r2SCAN shifted to the HSE06 gap run on orthorhombic Mg3LaAs3 (space group Pnma, orthorhombic) finished: calculated excess of the optical onset over the energy gap = 0.73 eV, direct absorption edge (α = 10 μm⁻¹) = 2.21 eV, optical absorption coefficient for vertical transitions at a wavelength of 589 nm = 7.1 per μm, limiting efficiency of a 0.5-micrometre-thick solar cell based on the direct absorption spectrum = 17.0 %
r2SCAN+rVV10 shifted to the HSE06 gap run on tetragonal SnHgK2Se4 (space group I-42m, tetragonal) finished: calculated excess of the optical onset over the energy gap = 0.07 eV, direct absorption edge (α = 10 μm⁻¹) = 2.86 eV, optical absorption coefficient for vertical transitions at a wavelength of 589 nm = 0.00 per μm, limiting efficiency of a 0.5-micrometre-thick solar cell based on the direct absorption spectrum = 11.8 %
r2SCAN+rVV10 shifted to the HSE06 gap run on orthorhombic CrMgCs2S4 (space group Fddd, orthorhombic) finished: calculated excess of the optical onset over the energy gap = 0.09 eV, direct absorption edge (α = 10 μm⁻¹) = 2.65 eV, optical absorption coefficient for vertical transitions at a wavelength of 589 nm = 0.00 per μm, limiting efficiency of a 0.5-micrometre-thick solar cell based on the direct absorption spectrum = 12.9 %
r2SCAN+rVV10 shifted to the HSE06 gap run on orthorhombic ZnAgRbTe2 (space group Cmme, orthorhombic) finished: calculated excess of the optical onset over the energy gap = 0.27 eV, direct absorption edge (α = 10 μm⁻¹) = 3.02 eV, optical absorption coefficient for vertical transitions at a wavelength of 589 nm = 0.00 per μm, limiting efficiency of a 0.5-micrometre-thick solar cell based on the direct absorption spectrum = 8.3 %
r2SCAN+U shifted to the HSE06 gap run on Na2WF7 (space group C2/c) finished: calculated excess of the optical onset over the energy gap = 0.68 eV, direct absorption edge (α = 10 μm⁻¹) = 5.86 eV, optical absorption coefficient for vertical transitions at a wavelength of 589 nm = 0.64 per μm, limiting efficiency of a 0.5-micrometre-thick solar cell based on the direct absorption spectrum = 2.1 %
r2SCAN+U shifted to the HSE06 gap run on orthorhombic Pt3CoO6 (space group Cmmm, orthorhombic) finished: calculated excess of the optical onset over the energy gap = 0.22 eV, direct absorption edge (α = 10 μm⁻¹) = 1.71 eV, optical absorption coefficient for vertical transitions at a wavelength of 589 nm = 7.6 per μm, limiting efficiency of a 0.5-micrometre-thick solar cell based on the direct absorption spectrum = 27.1 %
r2SCAN+rVV10 shifted to the HSE06 gap run on orthorhombic HfInAgTe3 (space group Cmcm, orthorhombic) finished: calculated excess of the optical onset over the energy gap = 0.19 eV, direct absorption edge (α = 10 μm⁻¹) = 1.44 eV, optical absorption coefficient for vertical transitions at a wavelength of 589 nm = 46 per μm, limiting efficiency of a 0.5-micrometre-thick solar cell based on the direct absorption spectrum = 8.0 %
r2SCAN shifted to the HSE06 gap run on triclinic Cu6La4CaS10 (space group P-1, triclinic) finished: calculated excess of the optical onset over the energy gap = 0.27 eV, direct absorption edge (α = 10 μm⁻¹) = 3.02 eV, optical absorption coefficient for vertical transitions at a wavelength of 589 nm = 0.00 per μm, limiting efficiency of a 0.5-micrometre-thick solar cell based on the direct absorption spectrum = 7.3 %
r2SCAN+rVV10 shifted to the HSE06 gap run on orthorhombic AgTl2LiSe2 (space group Ibam, orthorhombic) finished: calculated excess of the optical onset over the energy gap = 0.70 eV, direct absorption edge (α = 10 μm⁻¹) = 2.06 eV, optical absorption coefficient for vertical transitions at a wavelength of 589 nm = 14 per μm, limiting efficiency of a 0.5-micrometre-thick solar cell based on the direct absorption spectrum = 15.8 %
r2SCAN+rVV10 shifted to the HSE06 gap run on Rb2PbCeSe4 (space group P2/m) finished: calculated excess of the optical onset over the energy gap = 0.36 eV, direct absorption edge (α = 10 μm⁻¹) = 2.07 eV, optical absorption coefficient for vertical transitions at a wavelength of 589 nm = 11 per μm, limiting efficiency of a 0.5-micrometre-thick solar cell based on the direct absorption spectrum = 24.4 %
r2SCAN shifted to the HSE06 gap run on rhombohedral Ba3Tl4O9 (space group R3, rhombohedral) finished: calculated excess of the optical onset over the energy gap = 0.77 eV, direct absorption edge (α = 10 μm⁻¹) = 2.28 eV, optical absorption coefficient for vertical transitions at a wavelength of 589 nm = 7.2 per μm, limiting efficiency of a 0.5-micrometre-thick solar cell based on the direct absorption spectrum = 15.1 %
r2SCAN+rVV10 shifted to the HSE06 gap run on In2SnSe5 (space group P1) finished: calculated excess of the optical onset over the energy gap = 0.10 eV, direct absorption edge (α = 10 μm⁻¹) = 2.59 eV, optical absorption coefficient for vertical transitions at a wavelength of 589 nm = 2.8 per μm, limiting efficiency of a 0.5-micrometre-thick solar cell based on the direct absorption spectrum = 24.4 %
r2SCAN+U+rVV10 shifted to the HSE06 gap run on orthorhombic NiLi2Cl5 (space group Cmcm, orthorhombic) finished: calculated excess of the optical onset over the energy gap = 0.09 eV, direct absorption edge (α = 10 μm⁻¹) = 1.41 eV, optical absorption coefficient for vertical transitions at a wavelength of 589 nm = 23 per μm, limiting efficiency of a 0.5-micrometre-thick solar cell based on the direct absorption spectrum = 29.8 %
r2SCAN+rVV10 shifted to the HSE06 gap run on monoclinic ZrIn2I4Cl2 (space group C2/m, monoclinic) finished: calculated excess of the optical onset over the energy gap = 0.44 eV, direct absorption edge (α = 10 μm⁻¹) = 2.76 eV, optical absorption coefficient for vertical transitions at a wavelength of 589 nm = 0.00 per μm, limiting efficiency of a 0.5-micrometre-thick solar cell based on the direct absorption spectrum = 7.5 %
r2SCAN shifted to the HSE06 gap run on Sm2Mn3Sb4S12 (space group P-1) (remark: 4f levels left out) finished: calculated excess of the optical onset over the energy gap = 0.37 eV, direct absorption edge (α = 10 μm⁻¹) = 2.55 eV, optical absorption coefficient for vertical transitions at a wavelength of 589 nm = 1.3 per μm, limiting efficiency of a 0.5-micrometre-thick solar cell based on the direct absorption spectrum = 16.4 %
r2SCAN+rVV10 shifted to the HSE06 gap run on orthorhombic PuBaLiSe3 (space group Cmcm, orthorhombic) finished: calculated excess of the optical onset over the energy gap = 0.33 eV, direct absorption edge (α = 10 μm⁻¹) = 3.71 eV, optical absorption coefficient for vertical transitions at a wavelength of 589 nm = 0.00 per μm, limiting efficiency of a 0.5-micrometre-thick solar cell based on the direct absorption spectrum = 12.0 %
r2SCAN+rVV10 shifted to the HSE06 gap run on monoclinic AcBa2NaSe4 (space group P2/m, monoclinic) finished: calculated excess of the optical onset over the energy gap = 0.62 eV, direct absorption edge (α = 10 μm⁻¹) = 3.26 eV, optical absorption coefficient for vertical transitions at a wavelength of 589 nm = 0.00 per μm, limiting efficiency of a 0.5-micrometre-thick solar cell based on the direct absorption spectrum = 7.0 %
r2SCAN shifted to the HSE06 gap run on monoclinic MgBi2S4 (space group C2/m, monoclinic) finished: calculated excess of the optical onset over the energy gap = 0.18 eV, direct absorption edge (α = 10 μm⁻¹) = 2.94 eV, optical absorption coefficient for vertical transitions at a wavelength of 589 nm = 0.00 per μm, limiting efficiency of a 0.5-micrometre-thick solar cell based on the direct absorption spectrum = 11.2 %
r2SCAN+rVV10 shifted to the HSE06 gap run on monoclinic Pt2CoRb2Se4 (space group C2/m, monoclinic) finished: calculated excess of the optical onset over the energy gap = 0.33 eV, direct absorption edge (α = 10 μm⁻¹) = 2.28 eV, optical absorption coefficient for vertical transitions at a wavelength of 589 nm = 2.9 per μm, limiting efficiency of a 0.5-micrometre-thick solar cell based on the direct absorption spectrum = 19.8 %
r2SCAN+rVV10 shifted to the HSE06 gap run on monoclinic GaCuTe4Cl4 (space group P2_1/c, monoclinic) finished: calculated excess of the optical onset over the energy gap = 0.35 eV, direct absorption edge (α = 10 μm⁻¹) = 1.84 eV, limiting efficiency of a 0.5-micrometre-thick solar cell based on the direct absorption spectrum = 20.8 %
r2SCAN+rVV10 shifted to the HSE06 gap run on monoclinic KCsTe5 (space group Cm, monoclinic) finished: calculated excess of the optical onset over the energy gap = 0.37 eV, direct absorption edge (α = 10 μm⁻¹) = 1.33 eV, limiting efficiency of a 0.5-micrometre-thick solar cell based on the direct absorption spectrum = 20.5 %
r2SCAN shifted to the HSE06 gap run on trigonal CuPbNaF6 (space group P312, trigonal) finished: calculated excess of the optical onset over the energy gap = 0.13 eV, direct absorption edge (α = 10 μm⁻¹) = 2.48 eV, optical absorption coefficient for vertical transitions at a wavelength of 589 nm = 0.00 per μm, limiting efficiency of a 0.5-micrometre-thick solar cell based on the direct absorption spectrum = 12.6 %
r2SCAN+U+rVV10 shifted to the HSE06 gap run on orthorhombic TiIBr (space group Pmn2_1, orthorhombic) finished: calculated excess of the optical onset over the energy gap = 0.20 eV, direct absorption edge (α = 10 μm⁻¹) = 3.73 eV, optical absorption coefficient for vertical transitions at a wavelength of 589 nm = 0.00 per μm, limiting efficiency of a 0.5-micrometre-thick solar cell based on the direct absorption spectrum = 5.9 %
r2SCAN shifted to the HSE06 gap run on tetragonal InFe2CuSe4 (space group I-42m, tetragonal) finished: calculated excess of the optical onset over the energy gap = 0.44 eV, direct absorption edge (α = 10 μm⁻¹) = 2.62 eV, optical absorption coefficient for vertical transitions at a wavelength of 589 nm = 0.84 per μm, limiting efficiency of a 0.5-micrometre-thick solar cell based on the direct absorption spectrum = 15.1 %